Si5Sr3 (Fdd2, #43) by r2SCAN -> total solar absorptance of an opaque surface 57 %, luminous transmittance of a 10 nm thick film 34 %, energy width ΔE of the hyperbolic window 0.00 eV, mean imaginary dielectric constant ε₂ due to interband transitions at wavelengths of 800 to 2500 nm 21
SnH3SBr3 (Pmc21) by r2SCAN+rVV10 -> Sn 5s electron count per atom (filled states) 1.9, band center ε_5s − E_VBM of occupied Sn states -6.14 eV, Sn 5p electron count per atom (filled states) 1.5, H 1s electron count per atom (filled states) 0.6, band center ε_1s − E_VBM of occupied H states -8.39 eV, S 3p electron count per atom (filled states) 4.0
Mo2TaVW4 (P-4m2, #115), neutral W vacancy (Vac_W) (site 3 of 3), 32-atom cell by LDA -> density of states N(E) averaged over approximately EF ± 0.4 eV 0.619 states/eV per atom
S36SbTi20 (P-3m1, #164) by r2SCAN -> ρ_calc 3.28 g cm⁻³, formation energy with respect to competing phases 18 meV/atom, cohesive energy of the solid 5.06 eV/atom, density of states at the Fermi energy 0.41 per eV per atom